Simulation summary

half-Heusler ZrRuTe by DFT (r2SCAN) → dω_max/dP 3.0 cm-1/GPa, γi of the highest-frequency mode 2.12, lowest mode Grüneisen constant from 50 cm-1 upwards 1.94, bulk modulus of elasticity 151 GPa